Computed values

Compound  Space group  Theory  Result
Ag2CdSiSe3S  Cm  r2SCAN+rVV10  mean on site force constant (Ag) 53 N/m; mean on site force constant (Cd) 80 N/m; mean on site force constant (Si) 240 N/m; mean on site force constant (Se) 135 N/m; mean on site force constant (S) 151 N/m
Ca4OCl6  P6_3mc  r2SCAN  mean on site force constant (Ca) 88 N/m; mean on site force constant (O) 150 N/m; mean on site force constant (Cl) 58 N/m
Ag2CuPTe4  I-4  r2SCAN+rVV10  mean on site force constant (Ag) 53 N/m; mean on site force constant (Cu) 80 N/m; mean on site force constant (P) 152 N/m; mean on site force constant (Te) 112 N/m
ZnGeAsP  I2_12_12_1  r2SCAN  mean on site force constant (Zn) 113 N/m; mean on site force constant (Ge) 201 N/m; mean on site force constant (As) 183 N/m; mean on site force constant (P) 183 N/m
Ba(AsF6)F  P-1  r2SCAN  mean on site force constant (Ba) 93 N/m; mean on site force constant (As) 837 N/m; mean on site force constant (F) 170 N/m
Ge2Se3  R-3m  r2SCAN+rVV10  mean on site force constant (Ge) 93 N/m; mean on site force constant (Se) 89 N/m
angelellite (Fe4O3(AsO4)2)  P-1  r2SCAN+U  mean on site force constant (Fe) 251 N/m; mean on site force constant (As) 744 N/m; mean on site force constant (O) 251 N/m
Mg4ZrN4  P-1  r2SCAN  mean on site force constant (Mg) 152 N/m; mean on site force constant (Zr) 437 N/m; mean on site force constant (N) 214 N/m